r2SCAN+rVV10 with HSE06 band edges predicts that P-4m2 CdZnTe2(100) [zincblende (110)] grown on C2/c SrAl4O7(001) has a valence offset (film less substrate) of 2.60 eV and a conduction offset (film less substrate) of -1.46 eV.

r2SCAN+rVV10 with HSE06 band edges gives R-3m Bi2GeTe4(0001) grown on Fm-3m BaF2(111) a valence offset (film less substrate) of 3.83 eV and a conduction offset (film less substrate) of -4.66 eV.

r2SCAN+rVV10 with HSE06 band edges gives P42/mnm SnO2(100) on Pbam Bi2Al4O9(010) a valence offset (film less substrate) of -1.21 eV and a conduction offset (film less substrate) of -2.21 eV.

r2SCAN+rVV10 with HSE06 band edges gives F-43m BeSe(110) on P4mm BaTiO3(100) a valence offset (film less substrate) of 1.56 eV and a conduction offset (film less substrate) of 1.61 eV.

r2SCAN+rVV10 with HSE06 band edges gives Pnma GdAlO3(100) grown on Cc Cu2GeS3(010) (remark: 4f levels left out) a valence offset (film less substrate) of -3.55 eV and a conduction offset (film less substrate) of 2.05 eV.

r2SCAN+rVV10 with HSE06 band edges gives P-3m1 MgBr2(0001) on R-3m Ba3V2O8(0001) a valence offset (film less substrate) of -2.26 eV and a conduction offset (film less substrate) of -2.14 eV.

r2SCAN+rVV10 with HSE06 band edges gives P4_2/mnm GeO2(110) grown on P6_3/mmc YCuO2(11-22), lattice match 2 a valence offset (film less substrate) of -2.05 eV and a conduction offset (film less substrate) of -2.23 eV.

r2SCAN+rVV10 with HSE06 band edges gives C2/m As2Te3(100) grown on R-3m NaRhO2(0001) a valence offset (film less substrate) of 0.563 eV and a conduction offset (film less substrate) of -2.02 eV.

r2SCAN+rVV10 with HSE06 band edges predicts that P-3m1 HfS2(0001) grown on R-3m MgCN2(01-12) has a valence offset (film less substrate) of -0.99 eV and a conduction offset (film less substrate) of -4.17 eV.

r2SCAN+rVV10 with HSE06 band edges predicts that Pm-3m LaAlO3(110) on P-3m1 Ag2BaS2(0001) has a valence offset (film less substrate) of -1.85 eV and a conduction offset (film less substrate) of 1.03 eV.

r2SCAN+rVV10 with HSE06 band edges predicts that I4/mcm CsN3(112) grown on P4_2/mnm TiO2(100) has a valence offset (film less substrate) of 0.540 eV and a conduction offset (film less substrate) of 2.57 eV.

r2SCAN+rVV10 with HSE06 band edges predicts that Fm-3m K2O(110) grown on Fm-3m MgO(100) has a valence offset (film less substrate) of 1.55 eV and a conduction offset (film less substrate) of -1.92 eV.